Calculated properties

## WRe7 [Pmmm]
PBEsol results
calculated band-gap energy: 0.00 eV

## PbTlCa$_2$ [Fm$\bar{3}$m]
PBEsol with the coupling to phonons results
Sommerfeld constant γ: 7.68 mJ/(mol K²)

## Heusler AlPd$_2$Sc [Fm$\bar{3}$m]
LDA results
atomic volume: 15.2 Å^3/atom

## AlBP$_2$ [P$\bar{4}$m2]
r2SCAN results
remark: doubtful: the cell and its end members may not have kept one structure
mixing enthalpy with respect to F$\bar{4}$3m BP and F$\bar{4}$3m AlP: 276.8 meV per atom

## MoScCN [P6$_3$mc]
r2SCAN results
atomic volume: 10.6 Å^3/atom

## (S4Br2)(BBr3)2 [C2]
r2SCAN+D4 results
net magnetization: 0.00 μB per atom

## BiTlCs$_2$F$_6$ [I4/m]
r2SCAN results
net magnetization: 0.00 μB per atom

## Os$_2$SrB$_2$ [Fddd]
r2SCAN results
ρ$_{calc}$: 10.55 g/cm^3
formation energy ΔE$_{cp}$ relative to the most competing phases: 76 meV per atom
atomization energy per atom: 6.31 eV atom⁻¹
electronic density of states at the Fermi level N(E$_F$): 0.59 per eV per atom